Simulation summary

Y2AsSe (P4/mmm)
functional: r2SCAN+rVV10
spin polarization P of the electric current (P < 0 for minority spin): 0.00 %
root mean square Fermi velocity: 8.40 10⁵ m/s
smallest unscreened plasma frequency for any polarisation direction: 4.78 eV
electron mean free path–resistivity product λρ_0: 17.9 10⁻¹⁶ Ω m²
best-axis resistivity scaling figure of merit ρ0 × λ: 17.5 10⁻¹⁶ Ω m²
resistivity scaling figure of merit ρ0 × λ (worst axis): 18.1 10⁻¹⁶ Ω m²

Sn6CsTe8 (P-3)
functional: r2SCAN+rVV10
spin polarization P of the electric current (P < 0 for minority spin): 0.00 %
root mean square Fermi velocity: 3.56 10⁵ m/s
smallest unscreened plasma frequency for any polarisation direction: 1.29 eV
electron mean free path–resistivity product λρ_0: 62.5 10⁻¹⁶ Ω m²
best-axis resistivity scaling figure of merit ρ0 × λ: 33.3 10⁻¹⁶ Ω m²
resistivity scaling figure of merit ρ0 × λ (worst axis): 111.4 10⁻¹⁶ Ω m²